r2SCAN and HSE06 predicts that Ba1 Cu2 F6 (P2_1/m, No. 11) has a strongest infrared line of 456 cm-1, a strongest infrared line's intensity of 341 km/mol, a total infrared intensity of 1756 km/mol and a highest polar longitudinal frequency of 548 cm-1.

DFT (r2SCAN) gives sodium zinc orthosilicate (Pc, No. 7) a strongest infrared line of 885 cm-1, a strongest infrared line's intensity of 750 km/mol, a total infrared intensity of 3798 km/mol and a highest polar longitudinal frequency of 988 cm-1.

DFT (r2SCAN) predicts that silver bismuth sulfide (R-3m, No. 166) has a strongest infrared line of 85 cm-1, a strongest infrared line's intensity of 2380 km/mol, a total infrared intensity of 2989 km/mol and a highest polar longitudinal frequency of 235 cm-1.

DFT (r2SCAN) predicts that O6 Pt1 Sr4 (R-3c, No. 167) has a strongest infrared line of 457 cm-1, a strongest infrared line's intensity of 1711 km/mol, a total infrared intensity of 6127 km/mol and a highest polar longitudinal frequency of 579 cm-1.

r2SCAN and HSE06 predicts that Cr2 Mg1 Se6 Sn1 (R3, No. 146) has a strongest infrared line of 268 cm-1, a strongest infrared line's intensity of 712 km/mol, a total infrared intensity of 2740 km/mol and a highest polar longitudinal frequency of 286 cm-1.

r2SCAN+U and HSE06 predicts that Co1 O6 Ru1 Sr3 (C2/c, No. 15) has a strongest infrared line of 538 cm-1, a strongest infrared line's intensity of 1194 km/mol, a total infrared intensity of 7401 km/mol and a highest polar longitudinal frequency of 667 cm-1.

r2SCAN+U and HSE06 predicts that Al1 Co2 O4 (Imma, No. 74) has a strongest infrared line of 529 cm-1, a strongest infrared line's intensity of 808 km/mol, a total infrared intensity of 4244 km/mol and a highest polar longitudinal frequency of 764 cm-1.

DFT (r2SCAN) gives gamma′-vanadium pentoxide a strongest infrared line of 730 cm-1, a strongest infrared line's intensity of 2967 km/mol, a total infrared intensity of 14457 km/mol and a highest polar longitudinal frequency of 1079 cm-1.

r2SCAN+U and HSE06 gives Bi1 Cr1 O6 Te1 (P-31c, No. 163) a strongest infrared line of 441 cm-1, a strongest infrared line's intensity of 2617 km/mol, a total infrared intensity of 8477 km/mol and a highest polar longitudinal frequency of 715 cm-1.

r2SCAN+U and HSE06 gives Y2NiCoO6 (P21/c) a strongest infrared line of 493 cm-1, a strongest infrared line's intensity of 1110 km/mol, a total infrared intensity of 7778 km/mol and a highest polar longitudinal frequency of 672 cm-1.

r2SCAN+rVV10 and r2SCAN gives Al2 As1 Bi1 (I-42d, No. 122) a strongest infrared line of 336 cm-1, a strongest infrared line's intensity of 576 km/mol, a total infrared intensity of 1179 km/mol and a highest polar longitudinal frequency of 360 cm-1.

r2SCAN+rVV10 and r2SCAN gives C3H4KN7O (P2_1, No. 4) a strongest infrared line of 2796 cm-1, a strongest infrared line's intensity of 5371 km/mol, a total infrared intensity of 10883 km/mol and a highest polar longitudinal frequency of 3509 cm-1.

DFT (r2SCAN) gives As1 Cu1 O4 Tl2 (P2_1, No. 4) a strongest infrared line of 786 cm-1, a strongest infrared line's intensity of 593 km/mol, a total infrared intensity of 3708 km/mol and a highest polar longitudinal frequency of 842 cm-1.

DFT (r2SCAN) predicts that α-GaO(OH) (Pnma) has a strongest infrared line of 3104 cm-1, a strongest infrared line's intensity of 1941 km/mol, a total infrared intensity of 4342 km/mol and a highest polar longitudinal frequency of 3243 cm-1.

r2SCAN+rVV10 and HSE06 predicts that V2P4S13 (P-1) has a strongest infrared line of 388 cm-1, a strongest infrared line's intensity of 675 km/mol, a total infrared intensity of 6412 km/mol and a highest polar longitudinal frequency of 646 cm-1.

DFT (r2SCAN) gives Zn2SiO4 (I-42d) a strongest infrared line of 894 cm-1, a strongest infrared line's intensity of 1379 km/mol, a total infrared intensity of 4128 km/mol and a highest polar longitudinal frequency of 991 cm-1.

DFT (r2SCAN) gives Ba3 O9 Pt2 Zr1 (P6_3/mmc, No. 194) a strongest infrared line of 671 cm-1, a strongest infrared line's intensity of 2891 km/mol, a total infrared intensity of 13767 km/mol and a highest polar longitudinal frequency of 763 cm-1.

r2SCAN+rVV10 and r2SCAN gives silicon monotelluride (C2, No. 5) a strongest infrared line of 261 cm-1, a strongest infrared line's intensity of 194 km/mol, a total infrared intensity of 310 km/mol and a highest polar longitudinal frequency of 491 cm-1.

r2SCAN+rVV10 and r2SCAN predicts that Cl4 Sr1 Zn1 (I4_1/a, No. 88) has a strongest infrared line of 276 cm-1, a strongest infrared line's intensity of 328 km/mol, a total infrared intensity of 924 km/mol and a highest polar longitudinal frequency of 315 cm-1.

r2SCAN+U and HSE06 predicts that gamma-cobalt metavanadate has a strongest infrared line of 690 cm-1, a strongest infrared line's intensity of 1359 km/mol, a total infrared intensity of 9887 km/mol and a highest polar longitudinal frequency of 1024 cm-1.

DFT (r2SCAN) predicts that BeSnN2 (I-42d) has a strongest infrared line of 652 cm-1, a strongest infrared line's intensity of 1833 km/mol, a total infrared intensity of 4215 km/mol and a highest polar longitudinal frequency of 803 cm-1.

r2SCAN+rVV10 and r2SCAN gives AgIn4AlTe8 (P-42m) a strongest infrared line of 312 cm-1, a strongest infrared line's intensity of 428 km/mol, a total infrared intensity of 2170 km/mol and a highest polar longitudinal frequency of 317 cm-1.

DFT (r2SCAN) predicts that cesium chromate (Pnma, No. 62) has a strongest infrared line of 910 cm-1, a strongest infrared line's intensity of 774 km/mol, a total infrared intensity of 2509 km/mol and a highest polar longitudinal frequency of 961 cm-1.

r2SCAN+rVV10 and r2SCAN predicts that Mg3 Se2 Te1 (Cc, No. 9) has a strongest infrared line of 270 cm-1, a strongest infrared line's intensity of 300 km/mol, a total infrared intensity of 1676 km/mol and a highest polar longitudinal frequency of 329 cm-1.